DFT results

Formula & Space group & Method & Average of the 6 shortest interatomic distances from the Ca site [angstrom] \\
\hline
Ca2Hf2ZrO8 & C2/m & r²SCAN & 2.413 \\